Formula  Space group  Case  Theory  Result
IrRhPt10  C2/m, monoclinic  -  DFT (r2SCAN)  lowest optical phonon frequency at Γ (imaginary shown as negative) 79.45 cm^-1
TlCaIO6  P-31c, trigonal  -  DFT (r2SCAN)  O 2p orbital occupancy per atom 5.0; VBM-referenced center of mass of the occupied O 2p partial DOS -2.20 eV
CuAuBi2Te6  Cm, monoclinic  +2.4% [001] uniaxial strain  DFT (PBEsol)  average volume per atom 33 Å3/atom
NaAgGa2Te4  I-4, tetragonal  -0.75% (001) biaxial strain  hybrid DFT (HSE06)  average volume per atom 32 Å3/atom
CdZn3Se4  P-43m  Al on Zn's site  r²SCAN with HSE06 band edges  E(0/+) - E_VBM 2.08 eV; E_CBM - E(0/+) 0.02 eV
RbBrCl2  P6_3/mmc, hexagonal  -  DFT (r2SCAN)  ε_s 6
Sr3O2Cl2  C2/m, monoclinic  -  r²SCAN+rVV10  electron effective mass 0.44 m_e
Bi2SnSe4  Cmcm, orthorhombic  -  r²SCAN shifted to the HSE06 gap + SOC  calculated offset of the absorption onset above the band gap 0.26 eV; direct optical absorption onset E_onset at 10 μm⁻¹ 1.14 eV; 589 nm absorption coefficient due to k-conserving transitions 56 per μm; theoretical maximum power conversion efficiency of a 0.5 μm thick solar cell from direct absorption 6.8 %